Computed values

At the DFT-r2SCAN level, BaPdPtGe2 in I-4m2, tetragonal shows a width of hyperbolic range of 0.00 eV and a mean interband ε2 from 800 to 2500 nm of 17. At the DFT-r2SCAN level, YPt2Sn in P63/mmc, hexagonal shows a width of hyperbolic range of 0.00 eV and a mean interband ε2 from 800 to 2500 nm of 27. At the DFT-r2SCAN level, Sc2Ru5GaB2 in P4/mbm shows a width of hyperbolic range of 0.00 eV and a mean interband ε2 from 800 to 2500 nm of 41. At the DFT-r2SCAN level, Cu7Si2 in P-3m1, trigonal shows a width of hyperbolic range of 0.00 eV and a mean interband ε2 from 800 to 2500 nm of 13. According to DFT-r2SCAN, Hf2Ag3In2 in C2/m, monoclinic has a width of hyperbolic range of 0.00 eV and a mean interband ε2 from 800 to 2500 nm of 38. At the DFT-r2SCAN level, HoZnIn in P63/mmc, hexagonal shows a width of hyperbolic range of 0.00 eV and a mean interband ε2 from 800 to 2500 nm of 27. According to DFT-r2SCAN, NbO2 in C2, monoclinic has a width of hyperbolic range of 0.39 eV and a mean interband ε2 from 800 to 2500 nm of 6.2. At the DFT-r2SCAN level, HfAgZn14 in Amm2, orthorhombic shows a width of hyperbolic range of 0.00 eV and a mean interband ε2 from 800 to 2500 nm of 73.